With r2SCAN+rVV10, we obtain for vacancy-ordered double perovskite TiRb2I6 a Vzz(Rb) of 0.00 ×10²¹ V/m², a Vzz(Ti) of 0.00 ×10²¹ V/m², a Vzz(I) of 28.5 ×10²¹ V/m², a (Vxx − Vyy)/Vzz at the I site of 0.00, a magnitude of the I quadrupole coupling constant of 474 MHz and an I NQR frequency ν_NQR (highest line) of 142 MHz.
Calculations on La2RuSe in R-3m with LDA (remark: doubtful) yield an average Fermi velocity of 2.079 10⁵ m/s.
Calculations on Cl incorporated on the O sublattice adjacent to Y incorporated on the Al sublattice in alpha-Al2O3 in No. 167 with HSE06 (remark: the host may rearrange around Cl_O–Y_Al(-1); the host may rearrange around Cl_O(-1)) yield a binding energy Eb for Cl(O)′ + Y(Al)^{×} -> (Cl(O)-Y(Al))′ (energy cost of separating the pair) of 0.23 eV.
Calculations on PtPdMg4 in No. 12 with r2SCAN yield an unscreened free-carrier plasma energy ħω_p of 6.67 eV, a minimum unscreened plasma energy over polarizations of 6.39 eV, a ħω of the lowest plasmon of 11.04 eV, a plasmonic quality factor −ε1/ε2 at 633 nm of 0.91, a solar absorptance of an opaque sample of 27 % and a luminous transmittance of a 10 nm thick film of 35 %.
With r2SCAN+rVV10, we obtain for Sr2SiTe2S2 in P21/m a Sr root mean square displacement (1D RMSD) at 0 K of 0.048 Å, a Si root mean square displacement (1D RMSD) at 0 K of 0.050 Å, a Te root mean square displacement (1D RMSD) at 0 K of 0.044 Å and a S root mean square displacement (1D RMSD) at 0 K of 0.054 Å.
Calculations on RuMgRbBr6 in No. 149 with r2SCAN+rVV10 yield a hull distance of 57 meV per atom, a cohesive energy of the solid of 3.18 eV/atom and a density ρ of 3.92 g/cm³.
Calculations on SnRh6Mg5 in No. 65 with r2SCAN yield a density of states at the Fermi energy of 0.35 per eV per atom.
Calculations on Sr2CaCu4O8 in Cmmm with r2SCAN yield a wavelength at the reflectance minimum of 550 nm and a dip reflectance of 26 %.